Simulation summary

## MnRuPtNi5 in Immm, orthorhombic
AM05 results
remark: another spin order may be lower
net moment: 7.25 μB per formula unit

## Ba3CS in C2/m, monoclinic
r²SCAN results
net moment: 0.1 μB per formula unit

## BaLaCuSe3 in Cmcm, orthorhombic
r²SCAN results
net moment: 0.00 μB per formula unit

## HgGa4P4Se in R3m
r²SCAN results
net moment: 0.00 μB per formula unit